DFT results

RuScBa2O6 [Fm-3m] / DFT (PBEsol) (remark: not the ground state) / conventional cell volume: 527.7 Å³ / number of atoms in the cell: 40 / volume per atom: 13.19 Å³
ilmenite-type magnesium metagermanate [#148] / DFT-LDA / volume of the conventional unit cell (hexagonal axes): 283.4 Å³ / number of atoms in the cell: 30
NaLiTlSb [#160] / AM05 (remark: doubtful: it relaxed to a cell whose proportions differ from the given one's by over 8%) / volume of the conventional unit cell (hexagonal axes, 12 atoms): 337.8 Å³ / volume per atom: 28.15 Å³
Ni$_{3}$Fe [#187] / EAM (force field) / cell volume: 44.55 Å³ / number of formula units Z: 1 / volume per atom: 11.14 Å³
ZrAuCd$_{2}$ [#123] / DFT (PBEsol) / conventional cell volume: 78.53 Å³ / number of formula units Z: 1 / volume per atom: 19.63 Å³
AlCl3 [C2/m] / MACE-MPA-0+D3(BJ) (machine-learned potential) / volume of the conventional unit cell: 366.7 Å³ / number of formula units Z: 4
In4SnSb2Se [Aem2] / DFT (PBEsol) / unit cell volume (32 atoms): 1078 Å³ / volume per atom: 33.69 Å³
VMo$_{4}$Sn [#65] / DFT (PBEsol) / volume of the conventional unit cell: 187.8 Å³ / number of formula units Z: 2
Hf$_{2}$ZrMoN$_{4}$ [#99] / PET-OMat-S (machine-learned potential) / unit cell volume (Z = 1): 91.85 Å³ / volume per atom: 11.48 Å³
CrB-type niobium monoboride / PBE+D3 / volume of the unit cell (Z = 4): 89.20 Å³
TiAu2 [I4/mmm] / DFT (r2SCAN) / volume of the conventional unit cell: 101.3 Å³ / number of atoms in the cell: 6
Sn3TeSSe4 [Cm] / DFT (PBEsol) / volume of the conventional unit cell: 472.4 Å³ / number of formula units Z: 2
C$_{6}$O$_{3}$N$_{6}$ [#4] / r²SCAN+rVV10 / volume of the conventional unit cell (30 atoms): 375.3 Å³ / volume per atom: 12.51 Å³
ordered Cd$_{0.5}$Hg$_{0.5}$Se [#156] / Stillinger-Weber (force field) / unit cell volume: 111.7 Å³ / number of atoms in the cell: 4
TlAlO2 [Fd-3m] / DFT (PBE) / cell volume: 528.6 Å³ / number of formula units Z: 8
Ca$_{2}$LaGa$_{3}$ [#65] / DFT (r2SCAN) / cell volume V: 605.5 Å³ / number of formula units Z: 4 / volume per atom: 25.23 Å³
Ni5Ge4Si [P21/c] / DFT (r2SCAN) / volume of the conventional unit cell: 520.4 Å³ / number of formula units Z: 4 / volume per atom: 13.01 Å³
CrPt$_{4}$RhP [#123] / BEEF-vdW / volume of the unit cell: 107.1 Å³ / number of atoms in the cell: 7
Ra$_{2}$LaMoO$_{6}$ [#12] / hybrid DFT (HSE06) / unit cell volume (Z = 2): 326.8 Å³
CrFe$_{3}$O$_{6}$ [#146] / DFT (PBE) / unit cell volume (hexagonal axes): 302.3 Å³ / number of formula units Z: 3
LaNi$_{2}$Ga [#166] / r²SCAN+rVV10 / unit cell volume (hexagonal axes, Z = 3): 215.4 Å³ / volume per atom: 17.95 Å³
InGa$_{2}$BN$_{4}$ [#160] / DFT (r2SCAN) / unit cell volume (hexagonal axes): 264.6 Å³ / number of formula units Z: 3
TiFeAs [#189] / MS1 / cell volume V (9 atoms): 119.0 Å³
Pt$_{3}$Bi$_{4}$Te$_{2}$ [#157] / rev-vdW-DF2 / unit cell volume: 240.4 Å³ / number of formula units Z: 1